First-principles data

According to PET-OMat-S (machine-learned potential), ordered Ta0.5Nb1.5CN in No. 187 has an energy of formation of -0.8 eV per atom.
According to rVV10, NbVSe4 in No. 6 (keeping the NbMoSe4 lattice) has a density of states within about 0.2 eV of the Fermi level of 0.437 states/eV per atom, a spin polarisation near the Fermi level of -52.99 %, a shear modulus (Hill average) of 22.86 GPa, a Young's modulus (Hill average) of 58.59 GPa, a largest spin moment on one atom of 1.138 μB and a Poisson's ratio (Hill average) of 0.282.
At the r2SCAN with spin–orbit coupling level, electrons as charge carriers in Pd5GaP in No. 123 (remark: The undoped crystal's own electrons and holes change the coefficient by 10 μV/K or more up to 10²¹ per cm³ at 300 K, up to 10²¹ at 600 K and up to 10²¹ at 900 K, and the second set's often at heavier doping and lower temperature too. Those values hang on the overlap, and on giving electrons and holes the same relaxation time. r2SCAN can close a real gap) shows a Seebeck coefficient at 900 K (doping 1e+18 per cm³) of -5 μV/K, a Seebeck coefficient at 900 K (doping 1e+19 per cm³) of -5 μV/K, a Seebeck coefficient at 900 K (doping 1e+20 per cm³) of -6 μV/K and a Seebeck coefficient at 900 K (doping 1e+21 per cm³) of -12 μV/K.
At the GFN1-xTB (tight binding) level, epsilon-titanium monoxide shows a lowest optical phonon at the zone centre (negative if imaginary) of 179.6 cm⁻¹.